- IrV9 (space group C2/m): SG4 electronic density of states near the Fermi level (within about 0.2 eV) 1.170 states/eV per atom
- (11-20)-oriented Al3Ag3Co surface (space group R3m), 5.7 Å film: DFT (PBEsol) highest spin moment of any atom 1.453 μB
- SnGeTe2 (space group R-3m): r2SCAN+rVV10 Sn 5s orbital occupancy per atom 1.9, tin 5s band centre (filled states only, valence band top at zero) -6.65 eV, Sn 5p orbital occupancy per atom 2.0, Ge 4s orbital occupancy per atom 1.9, germanium 4s band centre (filled states only, valence band top at zero) -7.82 eV, Ge 4p orbital occupancy per atom 2.1
- In2Ag3Sr2 (space group Cmcm): r2SCAN meta-GGA mean Bader atomic volume of strontium 21.1 Å³, mean Bader atomic volume of silver 29.8 Å³, mean Bader atomic volume of indium 27.4 Å³
- Ca2KCs2Cl7 (space group I4/mmm): r2SCAN+rVV10 energy above the convex hull 42 meV atom⁻¹, cohesion energy 3.92 eV per atom, calculated density 2.69 g/cm^3
- Pd2AgSe4 (space group Fd-3m): r2SCAN meta-GGA density of states at the Fermi level 0.55 per eV per atom
- Zr2TaNbGe2 (space group Immm), -3% biaxial strain in the (001) plane: DFT (PBEsol) frequency of the lowest Γ-point optical mode (negative values denote imaginary frequencies) 123.0 cm-1
- (10-10)-oriented Bi2PtRh surface (space group P-3m1), slab: large: RPBE adsorption energy of atomic hydrogen at the GGA-RPBE level -0.29 eV, adsorption energy of atomic sulfur at the GGA-RPBE level -0.37 eV, difference in energy of adsorption (H minus S) at the GGA-RPBE level 0.08 eV
- Ti2SiN (space group P63/mmc), Sn substituting for Si, 1 in 8: HSE06 hybrid DFT ΔE_sub 1.10 eV
- Cr3RhAs4 (space group P2/m): r2SCAN meta-GGA Rh–As nearest-neighbor distance 2.53 Å, Cr–As nearest-neighbor distance 2.54 Å
- Y3Zn2 (space group P4/mmm): r2SCAN meta-GGA ε″ (interband, 3 eV) 11, ε″ (interband, 5 eV) 5.0
- Hg2Ge2AsP3 (space group C2), positive charge carriers (holes): r2SCAN+SOC (remark: The undoped crystal's own electrons and holes change the coefficient by 10 μV/K or more up to 10¹⁸ per cm³ at 300 K, up to 10¹⁹ at 600 K and up to 10¹⁹ at 900 K, and the second set's often at heavier doping and lower temperature too. Those values, of which some even have their sign reversed, hang on the gap, and on giving electrons and holes the same relaxation time. r2SCAN usually makes a gap too narrow. HSE06 gives these bands a gap of 0.49 eV) thermoelectric power (TEP) at 600 K with doping of 1e+18 per cubic centimetre -11 μV/K, thermoelectric power (TEP) at 600 K with doping of 1e+19 per cubic centimetre 259 μV/K, thermoelectric power (TEP) at 600 K with doping of 1e+20 per cubic centimetre 169 μV/K, thermoelectric power (TEP) at 600 K with doping of 1e+21 per cubic centimetre 79 μV/K
- (11-3)-oriented Re3Nd2B6 surface (space group C2/c): r2SCAN meta-GGA work function Φ 3.64 eV
- ZnSe (110)/ScAl3N4 (010) [wurtzite (11-20)]: r2SCAN+rVV10 ideal work of separation 0.932 J m-2, d_min (film–substrate) 1.95 Å, interfacial dipole shift 0.883 eV
- BaF4 (space group P2_1/m): r2SCAN meta-GGA elastic constant C46 -6.2 GPa
- LaBN2 (space group P-1): r2SCAN meta-GGA calculated density 5.78 g/cm^3, signed distance to the hull of all other phases (positive above) -12 meV atom⁻¹, cohesion energy 6.49 eV per atom
- SnPtSc2 (space group Fm-3m): r2SCAN+rVV10 total magnetic moment per atom 0.00 μB per atom
- C6H8N4S (space group C2/c): r2SCAN meta-GGA r2SCAN band gap before spin-orbit correction 3.09 eV
- Ni3B on AlGaN2(10-10): r2SCAN meta-GGA interfacial energy per unit area (γ_int) 2.06 J m-2
- V2Fe3Ge2 (space group R3m), (10-11) surface, ending in half a plane of Ge over V, from the bulk band edges: HSE06 hybrid DFT surface electron affinity χ 3.37 eV
- Na2Ag2US4 (space group C2/m): r2SCAN meta-GGA effective mass of electrons 4.00 m_0
- PdTi2Se6 (space group C2/m): r2SCAN+rVV10 Vzz at the Ti nucleus 1.85 ×10²¹ V/m², ηQ(Ti) 0.87, abs(CQ) for Ti 11.1 MHz, highest Ti NQR frequency 2.18 MHz
- La8As3Se5 (space group R-3m), neutral vacancy on the La sublattice (next to 2 As and 4 Se), 32-atom cell, from the pure elements: HSE06 hybrid DFT (remark: doubtful: it includes the strain energy of another functional's geometry) formation energy E_f 2.82 eV
- Pb3RaO4 (space group P-62c): r2SCAN shifted to the HSE06 gap static refractive index n(0) 2.24, ion-clamped dielectric constant 5.02, n(589 nm) 2.37, birefringence in the long-wavelength limit 0.026, optical birefringence at 589 nm 0.022, reciprocal dispersive power 12
- TlTaO3 (space group P-31c): r2SCAN+rVV10 energy above the convex hull 39 meV atom⁻¹, cohesion energy 6.32 eV per atom, calculated density 8.55 g/cm^3, E_form (SOC) -2.439 eV per atom
- B2AsP (space group P-4m2), 1 + 1 superlattice: mBJ (remark: doubtful) effective mass of electrons 0.34 m_0
- C2H10N2O6P2Zn2 (space group P2_1/c): r2SCAN+rVV10 energy above the convex hull 76 meV atom⁻¹, cohesion energy 4.18 eV per atom, calculated density 2.46 g/cm^3
- Ga3Ge (space group Fm-3m): r2SCAN meta-GGA ε″ (interband, 0.5 eV) 71, ε″ (interband, 0.75 eV) 27, ε″ (interband, 1 eV) 56, ε″ (interband, 1.25 eV) 82, ε″ (interband, 1.5 eV) 59, ε″ (interband, 2 eV) 19
- NaAg2PS4 (space group I-42m): r2SCAN meta-GGA energy above the convex hull 0.0 meV atom⁻¹, cohesion energy 3.28 eV per atom, calculated density 3.68 g/cm^3
- GaSe2 (space group P1): r2SCAN+rVV10 and r2SCAN Frohlich coupling strength for holes 1.12, hole-polaron binding energy Eb 27 meV, polaronic hole mass 1.8 m_0, average LO phonon energy 24 meV
- ScNi6Ge4 (space group R-3m): r2SCAN meta-GGA calculated density 8.16 g/cm^3, signed distance to the hull of all other phases (positive above) 83 meV atom⁻¹, cohesion energy 4.66 eV per atom, electronic density of states at the Fermi level N(EF) 0.74 per eV per atom
- Al4NPBi2 (space group Pm): r2SCAN meta-GGA Bi-site bond length averaged over the 4 nearest neighbours 2.753 Å